HSE06 run on BaBi2B4O10 (P21/c, No. 14), Pb-for-Bi substitution, site 4e at 0.27 0.65 0.63 finished: (+1/0) donor level above the valence band = 0.89 eV, (+1/0) donor level below the conduction band = 3.81 eV, (0/-1) acceptor level above the valence band = 1.18 eV, (0/-1) acceptor level below the conduction band = 3.52 eV
r2SCAN with HSE06 band edges run on La2SiO5 (C2/c, No. 15), O vacancy, site 8f at 0.02 0.09 0.89 (remark: further charges may be stable) finished: (-1/-2) double acceptor level above the valence band = 6.08 eV, (-1/-2) double acceptor level below the conduction band = 0.20 eV